DFT results

[r2SCAN+rVV10] orthorhombic C3H7NS (P212121, orthorhombic): shear modulus μ = 4.3 GPa, tensile modulus = 11.3 GPa, Poisson's ratio ν = 0.33, crystal density = 1.29 g/cm³, inverse volume compressibility = 10.8 GPa, universal anisotropy index (5G_V/GR + KV/KR − 6) = 3.7
[r²SCAN] rhombohedral Lu4O9Sr3 (R3, rhombohedral): shear modulus μ = 57 GPa, tensile modulus = 150 GPa
[r2SCAN+U] orthorhombic O6TiV2 (Pmn21, orthorhombic): shear modulus μ = 106 GPa, tensile modulus = 272 GPa
[r²SCAN] monoclinic CuLiO2 (C2/m, monoclinic): shear modulus μ = 49.0 GPa, tensile modulus = 125 GPa, Poisson's ratio ν = 0.27, crystal density = 4.58 g/cm³, inverse volume compressibility = 76.3 GPa, universal anisotropy index (5G_V/GR + KV/KR − 6) = 3.4